First-principles data

Formula; Space group; System; Method; Remark; Result
AlBN2; P-4m2, tetragonal; +1.5% biaxial strain in the (110) plane, other dimensions held; PET-MAD-S 1.6 (machine-learned potential); -; frequency of the lowest Γ-point optical mode (negative values denote imaginary frequencies) 434.0 1/cm
SrAg2GaAl; Imm2, orthorhombic; -; PET-OMAD-S (machine-learned potential); doubtful: it relaxed to a cell whose proportions differ from the given one's by over 8%; frequency of the lowest Γ-point optical mode (negative values denote imaginary frequencies) 64.64 1/cm
Ba2CaH6; P-3m1, trigonal; -; PBEsol; -; "frequency of the lowest Γ-point optical mode (negative values denote imaginary frequencies) -296.0 1/cm; average ε_∞ 5.031; long-wavelength refractive index n_∞ averaged over polarisation directions 2.243; n_e − n_o 0.104"
SrAgGa; Imm2; -; PET-OMAD-S (machine-learned potential); -; frequency of the lowest Γ-point optical mode (negative values denote imaginary frequencies) 68.24 1/cm
NaCd2GaO4; I-42m, tetragonal; -; PBEsol; -; frequency of the lowest Γ-point optical mode (negative values denote imaginary frequencies) 92.36 1/cm
Ba2TaGeO6; P4/mmm, tetragonal; -; MACE-MPA-0 (machine-learned potential); -; frequency of the lowest Γ-point optical mode (negative values denote imaginary frequencies) -174.9 1/cm
AgIn3Sb2Te2; P-4m2, tetragonal; +3% biaxial strain in the (001) plane, other dimensions held; PET-OMAD-S+D3(BJ) (machine-learned potential); -; frequency of the lowest Γ-point optical mode (negative values denote imaginary frequencies) 35.91 1/cm
Co2Fe; C2/c, monoclinic; -1.2% uniaxial strain along [010]; PBEsol; -; frequency of the lowest Γ-point optical mode (negative values denote imaginary frequencies) 103.0 1/cm
KInO2; P-3m1, trigonal; -; SevenNet-0 (machine-learned potential); -; frequency of the lowest Γ-point optical mode (negative values denote imaginary frequencies) 73.99 1/cm
KAgZn3O4; Cm; +1.6% biaxial strain in the (010) plane; PBEsol; -; frequency of the lowest Γ-point optical mode (negative values denote imaginary frequencies) -75.93 1/cm
TaRhCo; P63/mmc, hexagonal; -; PBEsol; -; frequency of the lowest Γ-point optical mode (negative values denote imaginary frequencies) 74.31 1/cm
MgCdS2; R3m; +1% uniaxial strain along [0001]; PBEsol; -; "frequency of the lowest Γ-point optical mode (negative values denote imaginary frequencies) 59.60 1/cm; Tr(κ_L)/3 at 300 K 12.12 W/m-K; lattice thermal conductivity perpendicular to the c axis at 300 K 13.56 W/m-K; c-axis lattice thermal conductivity at 300 K 9.259 W/m-K; mean phonon thermal conductivity κ_ph at 300 K, excluding phonon-isotope scattering 12.56 W/m-K"
calcium disulphide; C2/c, monoclinic; -; PBEsol; -; frequency of the lowest Γ-point optical mode (negative values denote imaginary frequencies) 96.96 1/cm
Be2Sn2P3Sb; C2, monoclinic; -; PET-MAD-S 1.6 (machine-learned potential); -; frequency of the lowest Γ-point optical mode (negative values denote imaginary frequencies) 93.57 1/cm
NaScRuH6; F-43m, cubic; -; PBEsol; -; "frequency of the lowest Γ-point optical mode (negative values denote imaginary frequencies) 182.5 1/cm; average ε_∞ 6.631; long-wavelength refractive index n_∞ averaged over polarisation directions 2.575; n_e − n_o 0.000"
BaPO3; Fm-3m, cubic; -; SevenNet-l3i5 (machine-learned potential); -; frequency of the lowest Γ-point optical mode (negative values denote imaginary frequencies) -576.8 1/cm